Simulation summary

Zr<sub>6</sub>CoGa<sub>2</sub> in P-62m, #189 by r2SCAN meta-GGA => hyperbolic window width ΔE 0.00 eV, C*<sub>ab</sub> 1, CIE L* 78, a* (CIE 1976 L*a*b*) 1, b* value 1, lowest of the three principal plasma energies 2.31 eV
InAlVF<sub>6</sub> in P312, #149 by HSE06 hybrid DFT => calculated electronic band gap 3.2 eV
CaPdO<sub>3</sub> in Imma, #74 by r2SCAN meta-GGA => electric field gradient (EFG) V<sub>zz</sub> at calcium nuclei -3.18 ×10²¹ V/m², (V<sub>xx</sub> − V<sub>yy</sub>)/V<sub>zz</sub> at the Ca site 0.45, absolute value of the nuclear quadrupole coupling constant of calcium 3.14 MHz, highest zero-field quadrupole resonance frequency of the Ca nuclei 0.659 MHz
C18H17N3OS in P-1 by r2SCAN+rVV10 shifted to the HSE06 gap => n<sub>∞</sub> 1.87, high-frequency dielectric constant ε<sub>∞</sub> 3.49, n(589 nm) 1.94, Δn(λ → ∞) 0.541, optical birefringence at 589 nm 0.651, Abbe number 14
VMnPtGa in F-43m, #216 by r2SCAN meta-GGA => mean net atomic charge of V from Bader analysis 0.85 e, mean net atomic charge of Mn from Bader analysis 0.54 e, mean net atomic charge of Pt from Bader analysis -1.60 e, mean net atomic charge of Ga from Bader analysis 0.21 e
TlDyS<sub>2</sub> in R-3m, #166 by r2SCAN+rVV10 and r2SCAN => Fröhlich coupling constant α for electrons 2.61, conduction-band polaron binding energy 77 meV, polaron mass for electrons 2.1 m_0, hole Fröhlich coupling constant 1.41, hole polaron stabilization energy 41 meV, h⁺ polaron eff. mass 0.45 m_0
EuRu<sub>2</sub>As<sub>2</sub>(101) in I4/mmm, #139, 3.9 Å thick film by r2SCAN meta-GGA (remark: doubtful: it includes the strain energy of another functional's geometry) => specific surface energy 1.4 J/m²
amorphous Al59B36Si5 oxide by r2SCAN meta-GGA (remark: a learned potential made the glass) => static dielectric constant 6.454
La<sub>3</sub>TaO<sub>7</sub> in P-1, #2, evaluated at temperature T = 600 K by r2SCAN meta-GGA => cubic anharmonic force as a percentage of the harmonic force at classical thermal displacements 21, four-phonon share of heat-carrying phonon scattering in per cent 11, tunnelling contribution as a percentage of thermal conductivity 34
Sr<sub>2</sub>MgIrO<sub>6</sub> in Fm-3m, #225 by r2SCAN meta-GGA => average volume per atom 12 Å³/atom
Au<sub>4</sub>AtCl<sub>3</sub> in Cmm2, #35 by r2SCAN shifted to the HSE06 gap + spin-orbit coupling => calculated E<sub>onset</sub> − E<sub>g</sub> 0.63 eV, threshold energy for direct absorption of 10 per micrometer 2.97 eV, direct contribution to the absorption coefficient at 589 nm 0.63 per μm, ideal PCE at 0.5 μm absorber thickness (direct transitions only) 16.4 %
BiScO3 in R3m by r2SCAN meta-GGA => modulus of rigidity 41.6 GPa, Young's modulus of elasticity 108 GPa, Poisson ratio 0.30, theoretical density 6.83 g/cm^3, bulk modulus (K) 87.8 GPa, universal anisotropy factor A<sub>U</sub> 0.84
Ti2CoNi9 in P4/mmm by r2SCAN meta-GGA => d(log moment)/d(log volume) 0.72, bulk modulus (K) 212 GPa
Sc<sub>2</sub>FeGa in P4/mmm, #123 by r2SCAN meta-GGA => antiferromagnetic-to-paramagnetic transition temperature 901 K, T<sub>MFA</sub> 1280 K, Weiss temperature 1150 K
Ba2B4Se13 in P21/c, I on Se's site, site 4e at 0.46 0.23 0.94 by HSE06 hybrid DFT => (+/0) charge transition level above the VBM 0.84 eV, (+/0) charge transition level below the CBM 1.41 eV, (0/-) charge transition level above the VBM 1.00 eV, (0/-) charge transition level below the CBM 1.25 eV
NbNi<sub>2</sub>TeSe<sub>2</sub> in P2<sub>1</sub>/m, #11 by r2SCAN+rVV10 => Ni-3d N(E<sub>F</sub>) per eV per Ni atom 0.90, Nb-4d N(E<sub>F</sub>) per eV per Nb atom 0.44, Te-5s N(E<sub>F</sub>) per eV per Te atom 0.011, Te-5p N(E<sub>F</sub>) per eV per Te atom 0.26, Se-4p N(E<sub>F</sub>) per eV per Se atom 0.42
BaTm2Te4 in Pnma by r2SCAN+rVV10 => electron band mass 0.40 m_0
ordered Mg<sub>0.5</sub>Zn<sub>0.5</sub>Se in Pmn2<sub>1</sub>, #31, free holes by r2SCAN + spin-orbit coupling => Seebeck coefficient at 600 K and a carrier concentration of 1e+18 cm⁻³ 647 uV/K, Seebeck coefficient at 600 K and a carrier concentration of 1e+19 cm⁻³ 450 uV/K, Seebeck coefficient at 600 K and a carrier concentration of 1e+20 cm⁻³ 258 uV/K, Seebeck coefficient at 600 K and a carrier concentration of 1e+21 cm⁻³ 100 uV/K
C6H15N3OP2 in P-3 by r2SCAN+rVV10 => electric field gradient (EFG) V<sub>zz</sub> at oxygen nuclei 7.88 ×10²¹ V/m², (V<sub>xx</sub> − V<sub>yy</sub>)/V<sub>zz</sub> at the O site 0.00, absolute value of the nuclear quadrupole coupling constant of oxygen 4.88 MHz, highest zero-field quadrupole resonance frequency of the O nuclei 1.46 MHz, electric field gradient (EFG) V<sub>zz</sub> at nitrogen nuclei -11.3 ×10²¹ V/m², (V<sub>xx</sub> − V<sub>yy</sub>)/V<sub>zz</sub> at the N site 0.33
Rh<sub>6</sub>Zn<sub>5</sub>In in Immm, #71 by r2SCAN meta-GGA => maximum ρλ over the transport axes 9.99 ×10⁻¹⁶ Ω m²
Cs<sub>2</sub>PdF<sub>6</sub> in Fm-3m, #225, conduction electrons by HSE06 + spin-orbit coupling => max. power factor/τ (T = 300 K) 12 ×10¹⁰ W/(m K² s), max. power factor/τ (T = 600 K) 13 ×10¹⁰ W/(m K² s), max. power factor/τ (T = 900 K) 11 ×10¹⁰ W/(m K² s)
cotunnite HfO<sub>2</sub> in Pnma, #62, missing Hf atom (v<sub>Hf</sub>), at the chemical potential limit most favorable to the defect by r2SCAN with HSE06 band edges => formation energy in the +2 charge state with the Fermi level at the valence band maximum 5.29 eV, formation energy in the 0 charge state with the Fermi level at the valence band maximum 6.66 eV, formation energy in the -2 charge state with the Fermi level at the valence band maximum 8.64 eV, formation energy in the -3 charge state with the Fermi level at the valence band maximum 10.37 eV, formation energy in the -4 charge state with the Fermi level at the valence band maximum 12.46 eV
Sr<sub>4</sub>Pd<sub>3</sub>Ag in Pmm2, #25 by r2SCAN meta-GGA => Sr-4d N(E<sub>F</sub>) per eV per Sr atom 0.35, Pd-4d N(E<sub>F</sub>) per eV per Pd atom 0.074, Ag-4d N(E<sub>F</sub>) per eV per Ag atom 0.018
FePd<sub>2</sub>Ag in P4/mmm, #123 by r2SCAN meta-GGA => electronic density of states at the Fermi level N(E<sub>F</sub>) 0.38 per eV per atom
Ni(001) bonded to SrO(001) (rock salt type) by r2SCAN+rVV10 with HSE06 band edges => Schottky barrier Φ<sub>n</sub> 1.77 eV
NaPO<sub>3</sub> in I4<sub>1</sub>/a, #88 by r2SCAN meta-GGA => modulus of rigidity 28 GPa, Young's modulus of elasticity 69 GPa
C<sub>14</sub>H<sub>14</sub>Cl<sub>2</sub>N<sub>2</sub>OZn in P-1, #2 by r2SCAN+rVV10 => electron band mass 12.00 m_0
K<sub>2</sub>TeI<sub>2</sub>Br<sub>2</sub> in Pmmn, #59 by r2SCAN meta-GGA => electron band mass 0.58 m_0
CrCo<sub>5</sub>P in P4/mmm, #123 by r2SCAN meta-GGA => mean Bader atomic volume of chromium 9.6 Å3, mean Bader atomic volume of cobalt 11.0 Å3, mean Bader atomic volume of phosphorus 12.4 Å3
NiTiTaO<sub>6</sub> in P4<sub>2</sub>nm, #102 by r2SCAN+U => electric field gradient (EFG) V<sub>zz</sub> at nickel nuclei -9.41 ×10²¹ V/m², (V<sub>xx</sub> − V<sub>yy</sub>)/V<sub>zz</sub> at the Ni site 0.07, absolute value of the nuclear quadrupole coupling constant of nickel 36.8 MHz, highest zero-field quadrupole resonance frequency of the Ni nuclei 18.4 MHz, electric field gradient (EFG) V<sub>zz</sub> at titanium nuclei -3.64 ×10²¹ V/m², (V<sub>xx</sub> − V<sub>yy</sub>)/V<sub>zz</sub> at the Ti site 0.78
RaRu<sub>2</sub>O<sub>6</sub> in P-31m, #162 by r2SCAN meta-GGA => m<sub>h</sub> (∥ ab) 0.89 m_0, c-axis hole effective mass 3.3 m_0
CrRh2Sn in I4/mmm, +2% uniaxial strain along [110], other dimensions held by HSE03 => magnetic moment 0.0 μB/atom